Calculated properties

## SrSn4(PO4)6 (space group R-3)
r²SCAN results
isochoric heat capacity C_V at T = 50 K: 94 J/(mol K)
isochoric heat capacity C_V at T = 100 K: 234 J/(mol K)
isochoric heat capacity C_V at T = 200 K: 441 J/(mol K)
isochoric heat capacity C_V at T = 298 K: 567 J/(mol K)
isochoric heat capacity C_V at T = 600 K: 749 J/(mol K)
isochoric heat capacity C_V at T = 1000 K: 822 J/(mol K)

## Ti-Al compound Ti2Al (space group P-62m)
PBEsol+DMFT results
electronic specific heat coefficient: 5.310 mJ/(mol K²)

## Rh2CuB (rhodium copper boride) (space group Cmcm)
r²SCAN results
distance to the convex hull: 0.0 meV/atom
E_coh: 5.50 eV/atom
DOS at the Fermi level: 0.67 per eV per atom
unenhanced Sommerfeld coefficient γ: 6.28 mJ/(mol K²)
density ρ: 10.08 g/cm3

## BaLaFe2O6 (space group P4/mmm)
r²SCAN results
distance to the convex hull: 12 meV/atom
E_coh: 5.75 eV/atom
DOS at the Fermi level: 0.17 per eV per atom
unenhanced Sommerfeld coefficient γ: 3.9 mJ/(mol K²)
density ρ: 6.66 g/cm3